First-principles data

Ca2ZnFeSi4O12 in #5
functional: r2SCAN+U
remark: without scattering by spins
lattice thermal conductivity along the a axis at 300 K from the Boltzmann transport equation with r2SCAN+U: 3.67 W/m·K
r2SCAN+U phonon thermal conductivity in the b direction at 300 K from the Boltzmann transport equation: 3.05 W/m·K
lattice thermal conductivity along the c axis at 300 K (BTE, r2SCAN+U): 6.57 W/m·K
largest principal value of the r2SCAN+U BTE lattice thermal conductivity tensor at 300 K: 6.68 W/m·K
r2SCAN+U BTE mean phonon thermal conductivity at 300 K neglecting phonon-isotope scattering: 4.49 W/m·K